First-principles data

PtGeTe (space group Pca2$_{1}$) / Boltzmann transport at a constant relaxation time (r2SCAN's bands fitted to HSE06's, with spin-orbit coupling) / thermoelectric power for 10²¹ electrons/cm³ at 600 K assuming a constant relaxation time: -61 μV/K / hole transport effective mass at 600 K and a carrier density of 10²¹ cm⁻³: 0.38 mₑ / Seebeck coefficient at 600 K and a hole concentration of 10²¹ cm⁻³ in the constant relaxation time approximation: 94 μV/K / ratio of the maximum n-type power factor along the best axis to the worst-axis power factor at the same carrier concentration and 600 K: 1.5 / thermoelectric power factor (PF) anisotropy ratio, best/worst axis, with hole doping optimised for the best axis (T = 600 K): 1.2 / n-type Fermi surface complexity factor N$_{v}$*K* (10²¹ cm⁻³, 600 K): 3.0